{"formula": "CuNaO", "sg": "Cmcm", "xc": "rev-vdW-DF2", "E_form [eV per atom]": -1.02}
{"formula": "diamond (C)", "case": "ε_biax = -1% in the (001) plane", "xc": "HSE06@PBE", "calculated bandgap energy [eV]": 5.15, "lab value": "C (diamond, Fd-3m): band gap = 5.45 eV (undoped)"}
{"formula": "TiPbO3", "sg": "R3m", "xc": "r2SCAN meta-GGA", "high-frequency relative permittivity": 6.75, "lab value": "TiPbO3 (P4mm): electronic permittivity = 6.25"}
{"formula": "6H hexagonal perovskite Ta2SrBa3O9", "case": "gap: HSE06, wavelength: 589, thickness: 500", "xc": "r²SCAN+rVV10", "calculated Kane energy parameter of the lowest vertical band-to-band transition [eV]": 0.00}